DFT results

## La4AsTeSe2 [P2/m]
r²SCAN+rVV10 results
energy above the ground-state hull: 21 meV per atom
energy of cohesion: 5.56 eV atom⁻¹
DOS at EF: 0.46 per eV per atom
Sommerfeld constant without mass enhancement: 8.64 mJ/(mol K²)
crystallographic density Dx: 6.37 g/cm³
energy of formation including the spin-orbit interaction: -2.071 eV atom⁻¹

## NiFeLaP2 [I-4m2]
r²SCAN results
energy above the ground-state hull: 0.0 meV per atom
energy of cohesion: 5.02 eV atom⁻¹
DOS at EF: 0.57 per eV per atom
Sommerfeld constant without mass enhancement: 6.75 mJ/(mol K²)
crystallographic density Dx: 6.35 g/cm³

## LaMgAg4Al2 [R-3m]
r²SCAN results
energy above the ground-state hull: 98 meV per atom
energy of cohesion: 3.26 eV atom⁻¹
DOS at EF: 0.49 per eV per atom
Sommerfeld constant without mass enhancement: 9.20 mJ/(mol K²)
crystallographic density Dx: 6.72 g/cm³

## Pd2BaGe [Cmcm]
r²SCAN results
energy above the ground-state hull: 55 meV per atom
energy of cohesion: 4.21 eV atom⁻¹
DOS at EF: 0.41 per eV per atom
Sommerfeld constant without mass enhancement: 3.84 mJ/(mol K²)
crystallographic density Dx: 7.46 g/cm³

## Al2Pd5Ta [I4/mmm]
r²SCAN results
energy above the ground-state hull: 70 meV per atom
energy of cohesion: 5.10 eV atom⁻¹
DOS at EF: 0.43 per eV per atom
Sommerfeld constant without mass enhancement: 8.00 mJ/(mol K²)
crystallographic density Dx: 10.84 g/cm³
energy of formation including the spin-orbit interaction: -0.644 eV atom⁻¹

## Ca3Ge5 [Cmcm]
r²SCAN results
energy above the ground-state hull: 69 meV per atom
energy of cohesion: 3.75 eV atom⁻¹
DOS at EF: 0.35 per eV per atom
Sommerfeld constant without mass enhancement: 6.64 mJ/(mol K²)
crystallographic density Dx: 4.45 g/cm³

## Ir2Y3 [R-3c]
r²SCAN results
energy above the ground-state hull: 113 meV per atom
energy of cohesion: 6.05 eV atom⁻¹
DOS at EF: 0.50 per eV per atom
Sommerfeld constant without mass enhancement: 5.90 mJ/(mol K²)
crystallographic density Dx: 8.37 g/cm³
energy of formation including the spin-orbit interaction: -0.696 eV atom⁻¹

## PdMoNb2 [P4/mmm]
r²SCAN results
energy above the ground-state hull: 85 meV per atom
energy of cohesion: 5.80 eV atom⁻¹
DOS at EF: 0.89 per eV per atom
Sommerfeld constant without mass enhancement: 8.40 mJ/(mol K²)
crystallographic density Dx: 9.67 g/cm³

## Cu3Rh2Mg3 [Pmmm]
r²SCAN results
energy above the ground-state hull: 59 meV per atom
energy of cohesion: 3.70 eV atom⁻¹
DOS at EF: 0.26 per eV per atom
Sommerfeld constant without mass enhancement: 4.96 mJ/(mol K²)
crystallographic density Dx: 6.96 g/cm³

## ScPt2Sn [Fm-3m]
r²SCAN results
energy above the ground-state hull: 97 meV per atom
energy of cohesion: 5.59 eV atom⁻¹
DOS at EF: 0.47 per eV per atom
Sommerfeld constant without mass enhancement: 4.40 mJ/(mol K²)
crystallographic density Dx: 12.98 g/cm³
energy of formation including the spin-orbit interaction: -0.888 eV atom⁻¹

## Hf2RuAl3 [R-3m]
r²SCAN results
energy above the ground-state hull: 19 meV per atom
energy of cohesion: 5.60 eV atom⁻¹
DOS at EF: 0.74 per eV per atom
Sommerfeld constant without mass enhancement: 10.44 mJ/(mol K²)
crystallographic density Dx: 8.95 g/cm³
energy of formation including the spin-orbit interaction: -0.638 eV atom⁻¹

## CrMgSc2C [P4/mmm]
r²SCAN results
energy above the ground-state hull: 91 meV per atom
energy of cohesion: 4.44 eV atom⁻¹
DOS at EF: 0.30 per eV per atom
Sommerfeld constant without mass enhancement: 3.55 mJ/(mol K²)
crystallographic density Dx: 3.45 g/cm³

## SnCo2LaSb [P4/nmm]
r²SCAN results
energy above the ground-state hull: 197 meV per atom
energy of cohesion: 4.26 eV atom⁻¹
DOS at EF: 0.74 per eV per atom
Sommerfeld constant without mass enhancement: 8.75 mJ/(mol K²)
crystallographic density Dx: 8.26 g/cm³
energy of formation including the spin-orbit interaction: -0.417 eV atom⁻¹

## LaY2In2 [P4/mbm]
r²SCAN results
energy above the ground-state hull: 90 meV per atom
energy of cohesion: 3.89 eV atom⁻¹
DOS at EF: 0.86 per eV per atom
Sommerfeld constant without mass enhancement: 10.20 mJ/(mol K²)
crystallographic density Dx: 6.07 g/cm³

## Al4Ag4Ca3 [I-43m]
r²SCAN results
energy above the ground-state hull: 54 meV per atom
energy of cohesion: 3.19 eV atom⁻¹
DOS at EF: 0.63 per eV per atom
Sommerfeld constant without mass enhancement: 16.3 mJ/(mol K²)
crystallographic density Dx: 4.40 g/cm³

## Al6ZnPd2 [C2/m]
r²SCAN results
energy above the ground-state hull: 100 meV per atom
energy of cohesion: 3.83 eV atom⁻¹
DOS at EF: 0.26 per eV per atom
Sommerfeld constant without mass enhancement: 5.58 mJ/(mol K²)
crystallographic density Dx: 5.41 g/cm³

## AuPd2Ta [Pmmm]
r²SCAN results
energy above the ground-state hull: 78 meV per atom
energy of cohesion: 5.20 eV atom⁻¹
DOS at EF: 0.53 per eV per atom
Sommerfeld constant without mass enhancement: 4.96 mJ/(mol K²)
crystallographic density Dx: 15.32 g/cm³
energy of formation including the spin-orbit interaction: -0.310 eV atom⁻¹

## Ga3YSi [C2/m]
r²SCAN results
energy above the ground-state hull: 121 meV per atom
energy of cohesion: 3.81 eV atom⁻¹
DOS at EF: 0.30 per eV per atom
Sommerfeld constant without mass enhancement: 3.60 mJ/(mol K²)
crystallographic density Dx: 5.58 g/cm³

## PuI2F4 [P-1]
r²SCAN+rVV10 results
energy above the ground-state hull: 87 meV per atom
energy of cohesion: 4.15 eV atom⁻¹
DOS at EF: 0.62 per eV per atom
Sommerfeld constant without mass enhancement: 10.22 mJ/(mol K²)
crystallographic density Dx: 6.07 g/cm³
energy of formation including the spin-orbit interaction: -2.716 eV atom⁻¹

## AuUSi [P-6m2]
r²SCAN results
energy above the ground-state hull: 0.0 meV per atom
energy of cohesion: 5.01 eV atom⁻¹
DOS at EF: 0.75 per eV per atom
Sommerfeld constant without mass enhancement: 5.28 mJ/(mol K²)
crystallographic density Dx: 12.04 g/cm³
energy of formation including the spin-orbit interaction: -0.524 eV atom⁻¹

## LiMgPdSn-type CoFeVSi
r²SCAN results
energy above the ground-state hull: 33 meV per atom
energy of cohesion: 5.10 eV atom⁻¹
DOS at EF: 0.29 per eV per atom
Sommerfeld constant without mass enhancement: 2.72 mJ/(mol K²)
crystallographic density Dx: 7.27 g/cm³

## MnTiSi4 [P2]
r²SCAN results
energy above the ground-state hull: 88 meV per atom
energy of cohesion: 4.73 eV atom⁻¹
DOS at EF: 0.36 per eV per atom
Sommerfeld constant without mass enhancement: 5.10 mJ/(mol K²)
crystallographic density Dx: 4.60 g/cm³

## GaZr2P [P2_1/m]
r²SCAN results
energy above the ground-state hull: 97 meV per atom
energy of cohesion: 5.45 eV atom⁻¹
DOS at EF: 0.29 per eV per atom
Sommerfeld constant without mass enhancement: 2.76 mJ/(mol K²)
crystallographic density Dx: 6.62 g/cm³

## Co2CrTi [P4/mmm]
r²SCAN results
energy above the ground-state hull: 5 meV per atom
energy of cohesion: 4.60 eV atom⁻¹
DOS at EF: 0.32 per eV per atom
Sommerfeld constant without mass enhancement: 3.04 mJ/(mol K²)
crystallographic density Dx: 7.28 g/cm³